Calculated properties

- BaAg2Cl6 (Immm): r2SCAN+rVV10 mean Bader charge (Ag) 0.82 e, mean Bader charge (Ba) 1.64 e, mean Bader charge (Cl) -0.55 e
- Al2B6N5P3 (P3m1), biaxially strained by -1.5% in the (0001) plane: DFT-r2SCAN energy relative to the unstrained cell 7.674 meV/atom, mean in-plane stress, positive in tension -8.675 GPa
- Cs2ThBr2Cl3I (Fmm2): DFT-PBEsol calculated band gap 3.67 eV
- Fe5Ni2 (I4/mmm), (105) surface: DFT-r2SCAN work function 4.47 eV
- ScMg3Pd3 (R3m): DFT-r2SCAN states at the Fermi level per eV per atom of its element (Sc 3d) 0.64, states at the Fermi level per eV per atom of its element (Pd 4d) 0.11
- AlInAsBi (Pmm2): DFT-r2SCAN volume 30.1 Å³ per atom
- Ba5SrO6 (C2/m): DFT-r2SCAN static dielectric constant 48.0
- R-3m Sb2Te3(0001) on P63/mmc WSe2(0001): r2SCAN+rVV10 with HSE06 band edges valence offset (film less substrate) 0.261 eV, conduction offset (film less substrate) -0.943 eV
- Y5As4Te (C2/m): r2SCAN+rVV10 states at the Fermi level 0.20 per eV per atom
- Hf0.73Al0.27O1.865 glass: r2SCAN+rVV10 (remark: a learned potential made the glass) harmonic heat capacity (100 K) 0.122 J/(g K), harmonic heat capacity (150 K) 0.187 J/(g K), harmonic heat capacity (200 K) 0.240 J/(g K), harmonic heat capacity (250 K) 0.281 J/(g K), harmonic heat capacity (300 K) 0.312 J/(g K), harmonic heat capacity (400 K) 0.352 J/(g K)
- Ca2YNi4Ga2 (C2/m): DFT-r2SCAN shear modulus 29.0 GPa, Young's modulus 77.6 GPa, Poisson ratio 0.34, density 5.57 g/cm³, hydrostatic bulk modulus 78.3 GPa, universal anisotropy index 1.2
- LaPdAl3 (I4mm): DFT-r2SCAN resistivity times mean free path along worst axis 17.2 ×10⁻¹⁶ Ω m²